Task: estimate the GGA-PBEsol result for half-Heusler ScPtSb (-1% biaxial strain in the (110) plane).
Answer: lowest optical phonon at the zone centre (negative if imaginary) 158.6 cm⁻¹, mean lattice thermal conductivity at 300 K 14.15 W/(m K) and mean lattice thermal conductivity at 300 K with a single isotope of each element 14.25 W/(m K)

Q: What does GGA-PBEsol give for ordered NaBr₀.₅Cl₀.₅ in Cmmm?
A: The lowest optical phonon at the zone centre (negative if imaginary) is 17.54 cm⁻¹, the mean electronic relative permittivity is 2.181 and the long-wavelength refractive index (mean over directions) is 1.477.